{"compound": "KCuO₂ (potassium cuprate(III))", "space_group": "Cmcm, no. 63", "method": "r2SCAN", "unit cell volume [Å³]": 276.3, "number of formula units Z": 4}
{"compound": "CaAgPb", "space_group": "P-6m2", "method": "r2SCAN", "unit cell volume (9 atoms) [Å³]": 231.5}
{"compound": "InN (indium mononitride)", "method": "PBE+D3(BJ)", "unit cell volume (Z = 2) [Å³]": 63.02, "volume per atom [Å³]": 15.76}
{"compound": "NbWS₄", "space_group": "P6̄m2, no. 187", "method": "GFN1-xTB (tight binding)", "unit cell volume (6 atoms) [Å³]": 100.8, "volume per atom [Å³]": 16.80}
{"compound": "LaSbOSe2", "space_group": "P21/m", "method": "r2SCAN", "unit cell volume [Å³]": 250.3, "number of formula units Z": 2}
{"compound": "In₃NiMn₂", "space_group": "P4/mmm, no. 123", "method": "MACE-MPA-0 (machine-learned potential)", "unit cell volume [Å³]": 103.0, "number of atoms in the cell": 6}
{"compound": "Cs2MnSe2", "space_group": "Pccm", "method": "r2SCAN+rVV10", "unit cell volume (50 atoms) [Å³]": 2104, "volume per atom [Å³]": 42.09}
{"compound": "Al₄Ru₆MoCr", "space_group": "Amm2, no. 38", "method": "PBEsol", "unit cell volume [Å³]": 318.9, "number of atoms in the cell": 24}
{"compound": "β′-ZnAg", "space_group": "Pm3̄m, no. 221", "method": "r2SCAN", "unit cell volume [Å³]": 31.13, "number of atoms in the cell": 2, "volume per atom [Å³]": 15.57}
{"compound": "InCuSi₂As₄", "space_group": "I4̄, no. 82", "method": "r2SCAN+rVV10", "unit cell volume [Å³]": 352.3, "number of atoms in the cell": 16}
{"compound": "GdAgS₂", "space_group": "I4₁md, no. 109", "method": "r2SCAN+rVV10", "unit cell volume (Z = 4) [Å³]": 352.8}
{"compound": "In₂Ag", "space_group": "R3̄m, no. 166", "method": "PBEsol", "unit cell volume (hexagonal axes) [Å³]": 198.9, "number of atoms in the cell": 9, "volume per atom [Å³]": 22.10}
{"compound": "two-layer pseudowollastonite (monocalcium silicate)", "method": "SCAN", "unit cell volume (60 atoms) [Å³]": 785.4, "volume per atom [Å³]": 13.09}
{"compound": "AlPt₂Sr", "space_group": "R3̄m, no. 166", "method": "r2SCAN", "unit cell volume (hexagonal axes, Z = 3) [Å³]": 263.3}
{"compound": "HfGeSi₄N₈", "space_group": "Pm, no. 6", "method": "r2SCAN", "unit cell volume [Å³]": 163.9, "number of formula units Z": 1}
{"compound": "Ti6GeSb", "space_group": "Pm-3", "method": "PBEsol", "unit cell volume [Å³]": 130.3, "number of atoms in the cell": 8, "volume per atom [Å³]": 16.29}
{"compound": "IrYAs", "space_group": "I4₁md, no. 109", "method": "r2SCAN", "unit cell volume [Å³]": 241.3, "number of formula units Z": 4}
{"compound": "Sc8C5F3", "space_group": "P-4m2", "method": "PBEsol", "unit cell volume (16 atoms) [Å³]": 198.4}
{"compound": "Sn₄Pt₃NiLa₂", "space_group": "P4̄m2, no. 115", "method": "r2SCAN", "unit cell volume (Z = 1) [Å³]": 222.7, "volume per atom [Å³]": 22.27}
{"compound": "HgCu₂SiS₄", "space_group": "Pmn2₁, no. 31", "method": "r2SCAN", "unit cell volume [Å³]": 307.4, "number of formula units Z": 2}
{"compound": "NaCoSi", "space_group": "P4/nmm", "method": "r2SCAN", "unit cell volume (Z = 2) [Å³]": 102.0}
{"compound": "BaSrTi₂O₆ (BST 50/50)", "space_group": "P4mm, no. 99", "method": "PBEsol", "unit cell volume (10 atoms) [Å³]": 122.3}
{"compound": "Ga₃PAsSb", "space_group": "P3m1, no. 156", "method": "PBEsol+D3(BJ)", "unit cell volume (6 atoms) [Å³]": 139.7, "volume per atom [Å³]": 23.29}
{"compound": "Cd₅SeTe₄", "space_group": "I4̄m2, no. 119", "method": "Stillinger-Weber (force field)", "unit cell volume [Å³]": 653.2, "number of formula units Z": 2}